Simulation summary

DFT-PBEsol predicts that monoclinic Ga3PAs2 in #5 has a unit cell volume of 522.2 Å³, a number of formula units Z of 4 and a volume per atom of 21.76 Å³.
MACE-MPA-0 (machine-learned potential) gives cubic MgAg2Cu in #225 a unit cell volume (Z = 4) of 264.5 Å³.
PET-OMAD-S (machine-learned potential) gives α-Ge3N4 a unit cell volume of 348.4 Å³, a number of formula units Z of 4 and a volume per atom of 12.44 Å³.
optB88-vdW gives cubic GeS in #216 a unit cell volume of 229.3 Å³, a number of formula units Z of 4 and a volume per atom of 28.66 Å³.